{"formula": "CsSmMnBr6", "sg": "P312", "xc": "r2SCAN+U+rVV10", "unit cell volume (9 atoms) [Å³]": 353.1}
{"formula": "NbV2ReS8", "sg": "P3m1", "xc": "PBE+D3(BJ)", "cell volume V (Z = 1) [Å³]": 204.7}
{"formula": "Th6Pd16Al7", "sg": "Fm-3m", "xc": "DFT (r2SCAN)", "unit cell volume [Å³]": 2126, "number of formula units Z": 4, "volume per atom [Å³]": 18.33}
{"formula": "Ta2W3N5", "sg": "P-6m2", "xc": "DFT-PBE", "cell volume [Å³]": 106.0, "number of atoms in the cell": 10}
{"formula": "ZnGeO3 ilmenite", "xc": "DFT (LDA)", "conventional cell volume (hexagonal axes) [Å³]": 287.9, "number of formula units Z": 6}
{"formula": "Ca4BiTe2I", "sg": "I4/mmm", "xc": "r2SCAN+D4+SOC", "conventional cell volume (Z = 2) [Å³]": 528.2, "volume per atom [Å³]": 33.01}
{"formula": "CoCu7", "sg": "Fmmm", "xc": "EAM (force field)", "cell volume V (32 atoms) [Å³]": 375.6}
{"formula": "CaHfO3", "sg": "R-3", "xc": "DFT (LDA)", "unit cell volume (hexagonal axes) [Å³]": 386.8, "number of formula units Z": 6}
{"formula": "LuScCu2O2Se2", "sg": "P4mm", "xc": "SevenNet-l3i5 (machine-learned potential)", "unit cell volume [Å³]": 125.1, "number of atoms in the cell": 8, "volume per atom [Å³]": 15.64}
{"formula": "NaAlPH", "sg": "P63mc", "xc": "WC", "cell volume V (Z = 2) [Å³]": 138.0, "volume per atom [Å³]": 17.25}
{"formula": "NiAgCu2", "sg": "P4mm", "xc": "EAM (force field)", "conventional cell volume (4 atoms) [Å³]": 53.36}
{"formula": "Al4PAs3", "sg": "Cm", "xc": "DFT-PBEsol", "volume of the unit cell [Å³]": 357.1, "number of formula units Z": 2}
{"formula": "CaMgSn", "sg": "Pnma", "xc": "PET-OMAD-S (machine-learned potential)", "unit-cell volume (12 atoms) [Å³]": 314.7, "volume per atom [Å³]": 26.22}
{"formula": "Sn2GeSi", "sg": "P-4m2", "xc": "DFT (LDA)", "cell volume [Å³]": 106.1, "number of atoms in the cell": 4}
{"formula": "Sc3NiZn2", "sg": "P2/m", "xc": "DFT (r2SCAN)", "unit cell volume (Z = 1) [Å³]": 104.7}
{"formula": "Er6C3Te2", "sg": "C2/m", "xc": "DFT (r2SCAN)", "conventional cell volume (Z = 2) [Å³]": 494.3}
{"formula": "Pb3(B3O7)(NO3)", "sg": "Pnma", "xc": "SCAN", "unit cell volume [Å³]": 917.3, "number of atoms in the cell": 68}
{"formula": "YZrAs2", "sg": "P63/mmc", "xc": "DFT (r2SCAN)", "volume of the unit cell [Å³]": 360.3, "number of atoms in the cell": 16}
{"formula": "La2RhSiP", "sg": "P4/nmm", "xc": "DFT (r2SCAN)", "cell volume (Z = 2) [Å³]": 243.3}
{"formula": "Sr2NH", "sg": "R-3m", "xc": "DFT (r2SCAN)", "cell volume V (hexagonal axes) [Å³]": 237.5, "number of atoms in the cell": 12}
{"formula": "FeVO4", "sg": "Cmmm", "xc": "DFT-PBE", "volume of the unit cell (Z = 2) [Å³]": 113.7, "volume per atom [Å³]": 9.479}
{"formula": "BaCa4Mg", "sg": "P4/mmm", "xc": "MACE-MPA-0 (machine-learned potential)", "volume of the unit cell [Å³]": 250.1, "number of atoms in the cell": 6}
{"formula": "Gd2Mo2C3", "sg": "C2/m", "xc": "DFT-PBE", "cell volume [Å³]": 212.2, "number of formula units Z": 2}
{"formula": "CsHN2MoO9", "sg": "P21/c", "xc": "DFT (r2SCAN)", "conventional cell volume (56 atoms) [Å³]": 899.6}
{"formula": "Hf4AuSiC2", "sg": "P-6m2", "xc": "DFT (LDA)", "unit cell volume (8 atoms) [Å³]": 122.1}
{"formula": "wurtzite CdS", "sg": "P63mc", "xc": "DFT-PBEsol", "unit cell volume (Z = 2) [Å³]": 99.27}
{"formula": "SrBiO3", "sg": "P21/c", "xc": "HSEsol", "cell volume V [Å³]": 299.4, "number of formula units Z": 4}
{"formula": "Sc2TiPt5", "sg": "P4/mmm", "xc": "DFT-PBE", "unit cell volume (16 atoms) [Å³]": 262.4}
{"formula": "InSbS", "sg": "C2/m", "xc": "rev-vdW-DF2", "volume of the unit cell (12 atoms) [Å³]": 350.3}
{"formula": "T′-La2CuO4", "sg": "I4/mmm", "xc": "PBE+D3(BJ)", "cell volume V (Z = 2) [Å³]": 202.8}
{"formula": "Th2NiSi2", "sg": "C2/m", "xc": "DFT (r2SCAN)", "cell volume V [Å³]": 417.8, "number of formula units Z": 4}
{"formula": "Dy2Ni2In", "sg": "Cmmm", "xc": "DFT (r2SCAN)", "cell volume (10 atoms) [Å³]": 200.4, "volume per atom [Å³]": 20.04}